DFT results

Calculations on PtNb2Zr in Ama2 with LDA (remark: doubtful: it includes the strain energy of another functional's geometry) yield a Nb3Pt–Zr3Pt mixing energy (Pm-3n endmembers as reference) of -9.002 meV atom⁻¹.